First-principles data

When FeIn2TeSe3 [P1] is calculated with r²SCAN+rVV10 and PBEsol+U, the highest infrared-active longitudinal optical mode frequency is 240 cm^-1. When Sr6Bi2O11 [P1] is calculated with DFT (r2SCAN), the highest infrared-active longitudinal optical mode frequency is 641 cm^-1. We ran DFT (r2SCAN) on AuGeP [C2] and found that its highest infrared-active longitudinal optical mode frequency is 431 cm^-1. When CsErS2 [P63/mmc] is calculated with r²SCAN and r²SCAN+rVV10, the highest infrared-active longitudinal optical mode frequency is 297 cm^-1. We ran r²SCAN and r²SCAN+rVV10 on HgCd2Te3 [Cmc21] and found that its highest infrared-active longitudinal optical mode frequency is 161 cm^-1. We ran DFT (r2SCAN) on Sr2HoNbO6 [P21/c] and found that its highest infrared-active longitudinal optical mode frequency is 707 cm^-1. When YSb3S6 [P21/m] is calculated with r²SCAN and r²SCAN+rVV10, the highest infrared-active longitudinal optical mode frequency is 361 cm^-1. We ran r²SCAN and HSE06 on Y3RuO7 [Amm2] and found that its highest infrared-active longitudinal optical mode frequency is 816 cm^-1. When SrAu2SiSe4 [I222] is calculated with r²SCAN and r²SCAN+rVV10, the highest infrared-active longitudinal optical mode frequency is 420 cm^-1. We ran DFT (r2SCAN) on SrTb2O4 [Pnma] and found that its highest infrared-active longitudinal optical mode frequency is 622 cm^-1. When Na4Ga3Si3O12Cl [P-43n] is calculated with DFT (r2SCAN), the highest infrared-active longitudinal optical mode frequency is 1023 cm^-1. When MgAl2O4 [P3m1] is calculated with DFT (r2SCAN), the highest infrared-active longitudinal optical mode frequency is 859 cm^-1. When double perovskite Ba2ErRuO6 is calculated with r²SCAN and HSE06, the highest infrared-active longitudinal optical mode frequency is 718 cm^-1.